Q: What does MACE-MPA-0 (machine-learned potential) give for ordered Sn0.5Ge0.5S2 in P-42c (in the SnGeSe4 lattice)?
A: The K0 is 10 GPa.

Q: What does r2SCAN give for BaSiB2Se6 in P1?
A: The K0 is 41 GPa.

Q: What does PET-MAD-S 1.6 (machine-learned potential) give for C2SiZr in Pmc2_1?
A: The K0 is 163 GPa.

Task: estimate the r2SCAN result for Sc3VO in P4/mmm.
Answer: K0 97 GPa

Task: estimate the PET-OMat-S (machine-learned potential) result for Cd3Hg2MgTe6 in C2.
Answer: K0 34 GPa

Q: What does r2SCAN give for AgPd2Sr in R-3m?
A: The K0 is 90 GPa.

Task: estimate the r2SCAN result for Ag2Al7La2Y in R-3m.
Answer: K0 82 GPa

Task: estimate the r2SCAN result for MgRhZr in P4/nmm.
Answer: K0 91 GPa